We ran r²SCAN+D3(BJ)-ATM on BaGa₂O₄ (I4₁/a) and found that its volume of the conventional unit cell (Z = 4) is 388.8 Å³.